- wurtzite ZnTe (P63mc): r2SCAN+rVV10 total magnetic moment 0.00 μB per formula unit
- CaLaCu₃Si (Cmmm): r2SCAN meta-GGA total magnetic moment 0.00 μB per formula unit
- Sn3TeSe5 (P31m): r2SCAN+rVV10 total magnetic moment 0.00 μB per formula unit
- CeLi2In (Fm-3m): DFT (PBEsol) (remark: another spin order may be lower) total magnetic moment 0.89 μB per formula unit
- Ba₃Ga₂Ge₂ (Immm): r2SCAN meta-GGA total magnetic moment 0.00 μB per formula unit
- BaSrPb (P21/m): r2SCAN+rVV10 total magnetic moment 0.00 μB per formula unit
- LiTmS₂ (R3̄m): r2SCAN meta-GGA (remark: 4f moments left out) total magnetic moment 0.00 μB per formula unit
- CsHf₈Nb₈Si₁₆Sb₉Te₇ (P4mm): r2SCAN+rVV10 total magnetic moment 0.00 μB per formula unit
- VPtS₂Se₂ (Pm): r2SCAN+SOC (remark: another spin order may be lower) total magnetic moment 1.14 μB per formula unit
- BaAlBO₄ (F4̄3m): r2SCAN meta-GGA total magnetic moment 0.00 μB per formula unit
- calcium-ferrite-type CaCo₂O₄: r2SCAN+rVV10 total magnetic moment 0.00 μB per formula unit
- Sr₂Sc₂Te₅ (Immm): r2SCAN meta-GGA total magnetic moment 0.00 μB per formula unit
- ThCr2Si2-type SrCo₂P₂ (I4/mmm): DFT (PBE) total magnetic moment 0.81 μB per formula unit
- MnCu₃O₄ (Fmmm): rMS-RPBEl (remark: another spin order may be lower) total magnetic moment 5.21 μB per formula unit
- ZnCoS₂ (P4̄m2): vdW-DF2 total magnetic moment 0.00 μB per formula unit
- YCr₂O₆ (P3̄1m): r2SCAN meta-GGA total magnetic moment 3.00 μB per formula unit
- HfVSe4 (R-3m): DFT (PBEsol) (remark: another spin order may be lower) total magnetic moment 1.93 μB per formula unit
- BaPtBi (Pnma): r2SCAN+rVV10 total magnetic moment 0.00 μB per formula unit
- BaMnF₄ (Cmc2₁): HSEsol (remark: in its own antiferromagnetic order) total magnetic moment 0.00 μB per formula unit
- Ba₄WO₇ (C2/c): HSE06 hybrid DFT total magnetic moment 0.00 μB per formula unit
- Ba₄Zr₃TiO₁₂ (I4mm): r2SCAN meta-GGA total magnetic moment 0.00 μB per formula unit
- Zr₄SnC₃ (P6₃/mmc): DFT (PBEsol) total magnetic moment 0.00 μB per formula unit
- Zn14AuGaTi16O48 (R3): HSEsol total magnetic moment 0.00 μB per formula unit
- Mg₄CrZn₅Sn₆As₁₆ (P4̄): r2SCAN+rVV10 total magnetic moment 0.00 μB per formula unit